Calculated properties

Crystal  Space group  Theory  Result
elpasolite Rb2NaAlF6  Fm-3m  r²SCAN  bandgap pressure coefficient αP 154 meV/GPa; calculated band-gap deformation potential dE_g/d ln V -7.75 eV; calculated volume deformation potential of the minimum direct band gap -7.75 eV; bulk modulus 50.4 GPa
Na₂LiB₅P₂O₁₄  P2₁/m, No. 11  r²SCAN  bandgap pressure coefficient αP 29.8 meV/GPa; calculated band-gap deformation potential dE_g/d ln V -1.65 eV; calculated volume deformation potential of the minimum direct band gap -1.65 eV; bulk modulus 55.4 GPa
BaLaGaO4  P21/m  r²SCAN  bandgap pressure coefficient αP 62.5 meV/GPa; calculated band-gap deformation potential dE_g/d ln V -3.53 eV; calculated volume deformation potential of the minimum direct band gap -3.53 eV; bulk modulus 56.4 GPa
La₂YRhO₆ (lanthanum yttrium rhodium oxide)  P2₁/c, No. 14  r²SCAN  bandgap pressure coefficient αP 14.5 meV/GPa; calculated band-gap deformation potential dE_g/d ln V -2.45 eV; calculated volume deformation potential of the minimum direct band gap -2.91 eV; bulk modulus 169 GPa
ordered Ba₀.₂Ca₀.₈Te  C2/m, No. 12  r2SCAN+rVV10  bandgap pressure coefficient αP -69.0 meV/GPa; calculated band-gap deformation potential dE_g/d ln V 2.69 eV; calculated volume deformation potential of the minimum direct band gap 1.81 eV; bulk modulus 39.0 GPa
Tl-1212 TlSr₂YCu₂O₇  -  r²SCAN  bandgap pressure coefficient αP 0.7 meV/GPa; calculated band-gap deformation potential dE_g/d ln V -0.10 eV; calculated volume deformation potential of the minimum direct band gap -1.03 eV; logarithmic volume derivative of the magnetic moment 0.30; bulk modulus 130 GPa
TlTcH2Cl8  C2/m  r2SCAN+rVV10  bandgap pressure coefficient αP -52.0 meV/GPa; calculated band-gap deformation potential dE_g/d ln V 0.59 eV; calculated volume deformation potential of the minimum direct band gap 0.25 eV; logarithmic volume derivative of the magnetic moment 0.17; bulk modulus 11.4 GPa
BaLa₂CrO₅ (barium lanthanum chromium oxide)  Immm, No. 71  r2SCAN+U  bandgap pressure coefficient αP -52.6 meV/GPa; calculated band-gap deformation potential dE_g/d ln V 6.11 eV; calculated volume deformation potential of the minimum direct band gap 5.96 eV; logarithmic volume derivative of the magnetic moment 0.16; bulk modulus 116 GPa
BaYAuTe₃ (barium yttrium gold telluride)  P2₁/m, No. 11  r2SCAN+rVV10  bandgap pressure coefficient αP -45.0 meV/GPa; calculated band-gap deformation potential dE_g/d ln V 1.66 eV; calculated volume deformation potential of the minimum direct band gap 0.64 eV; bulk modulus 36.9 GPa
Ba₃Sr₂CaO₆ (barium strontium calcium oxide)  C2/m, No. 12  r²SCAN  bandgap pressure coefficient αP -22.6 meV/GPa; calculated band-gap deformation potential dE_g/d ln V 1.91 eV; calculated volume deformation potential of the minimum direct band gap 1.92 eV; bulk modulus 84.8 GPa
(O₂)Bi₂F₆  Cmce, No. 64  r2SCAN+rVV10  bandgap pressure coefficient αP -245 meV/GPa; calculated band-gap deformation potential dE_g/d ln V 4.54 eV; calculated volume deformation potential of the minimum direct band gap 3.73 eV; logarithmic volume derivative of the magnetic moment 0.04; bulk modulus 18.5 GPa
K2PbNi(NO2)6  Fm-3  r2SCAN+U  bandgap pressure coefficient αP -104 meV/GPa; calculated band-gap deformation potential dE_g/d ln V 3.92 eV; calculated volume deformation potential of the minimum direct band gap 3.92 eV; logarithmic volume derivative of the magnetic moment -0.09; bulk modulus 37.8 GPa